CuCoNa2H6 (space group P-3m1, No. 164) by DFT-HSE06 => calculated bandgap energy 1.9 eV
Cs2SCl4IBr (space group I4mm, No. 107) by Hartree-Fock => calculated bandgap energy 6.7 eV
Be2GeSiP4 (space group I-4, No. 82) by DFT-HSE06 => calculated bandgap energy 1.6 eV
ZrMo2O8 (zirconium(IV) molybdate) (space group P-3m1, No. 164), pressure: 3 GPa by r²SCAN+rVV10 => calculated bandgap energy 3.5 eV
ZnSn2Pb2Te5 (space group P3m1, No. 156) by r²SCANh => calculated bandgap energy 1.1 eV
ScMgTlCl6 (space group P-31c, No. 163) by r²SCAN+rVV10 => calculated bandgap energy 3.6 eV
Zn5Rb2P4 (space group Cmcm, No. 63) by DFT-HSE06 => calculated bandgap energy 1.6 eV
SrLaMnTiO6 (space group P1) by DFT-HSE06 => calculated bandgap energy 2.7 eV
LaIr2GeP (space group P4/nmm), (100) surface, 8.3 Å film by DFT-HSE06 => calculated bandgap energy 0.0 eV
Mo2S3Te (space group Pmc2_1, No. 26) by DFT (LDA) => calculated bandgap energy 0.7 eV
Sr4PBiS (space group I4mm), at 1 GPa by DFT-HSE06 => calculated bandgap energy 1.1 eV
Sc2MgNb (space group Cmmm) by DFT-r2SCAN => calculated bandgap energy 0.0 eV
UBrCl2 (space group Cmcm, No. 63) by DFT-HSE06 => calculated bandgap energy 2.4 eV
TeO2 (space group C2/c), +4.5% shear strain between [100] and [010] by DD-r²SCANH => calculated bandgap energy 4.7 eV [measured: unstrained TeO2 (amorphous): optical gap = 3.37 eV]
Sc2ErRb3Se6 (space group C2/m, No. 12) by DFT-HSE06 (remark: 4f levels left out) => calculated bandgap energy 2.4 eV
TcLiF5 (space group C2/c, No. 15) by DFT-HSE06 => calculated bandgap energy 3.6 eV
Cu4O9P2 (space group Pnma, No. 62) by DFT-HSE06 => calculated bandgap energy 3.5 eV
TlTa3 (space group P4/mmm, No. 123) by r²SCAN+rVV10+SOC => calculated bandgap energy 0.0 eV
La2RbCsO4 (space group P-6m2, No. 187), biaxially strained by +1.5% in the (0001) plane by DFT-PBEsol => calculated bandgap energy 3.1 eV
CrTlF4 (space group C2/c, No. 15) by DFT-HSE06 => calculated bandgap energy 4.5 eV
NbTiN2 (space group Pmmn, No. 59) by DFT-HSE06 => calculated bandgap energy 0.0 eV
CoLu3 (space group Pnma, No. 62) by DFT-r2SCAN => calculated bandgap energy 0.0 eV [measured: band gap = 0 eV (a metal, no gap)]
ferberite (ferrous tungstate) (space group P2/c, No. 13) by GW (G0W0@r²SCAN) => calculated bandgap energy 1.1 eV
Cu2ZrSc3 (space group P4/mmm, No. 123) by DFT-r2SCAN => calculated bandgap energy 0.0 eV